Computed values

formula, space group, functional, magnetic moment per atom [Bohr magnetons per atom]
Nb-Mo-Co-Al compound NbMoCo₈Al₂, P3m1, hybrid DFT (HSE06), 1.39